DFT results

[HSE06 hybrid DFT] BaMg2Sb2 (P-3m1): calculated direct band gap = 2.15 eV, calculated band gap with SOC = 1.14 eV, calculated direct band gap with SOC = 1.92 eV
[HSE06 hybrid DFT] Zn2Ge3O8 (P4332): calculated direct band gap = 4.63 eV, calculated band gap with SOC = 4.58 eV
[HSE06 hybrid DFT] Pb2IrO6 (#58): calculated direct band gap = 0.33 eV
[HSE06 hybrid DFT] Rb2AgBrCl3 (Amm2): calculated direct band gap = 1.60 eV
[HSE06 hybrid DFT] C4N5S3 (P-1): calculated direct band gap = 1.26 eV
[HSE06 hybrid DFT] Lu3TaO7 (#20): calculated direct band gap = 5.20 eV
[r2SCAN meta-GGA] Sr2TiGeO6 (#225): calculated direct band gap = 3.17 eV
[HSE06 hybrid DFT] Zn2ScO2(PO4) (#15): calculated direct band gap = 4.94 eV, calculated band gap with SOC = 4.94 eV